Tl2HgBr4 [Pbam]; r2SCAN+rVV10; volume of the unit cell: 460.6 Å³; number of formula units Z: 2
tungstenite (WS2) [P6_3/mmc]; DFT-LDA; volume of the unit cell: 101.7 Å³; number of atoms in the cell: 6
PdAuZnGa [P4/nmm]; r²SCAN; volume of the unit cell (8 atoms): 121.3 Å³
Fe3Li3Se4 [Cm]; PET-OMat-S (machine-learned potential) (remark: not the ground state); volume of the unit cell (20 atoms): 395.0 Å³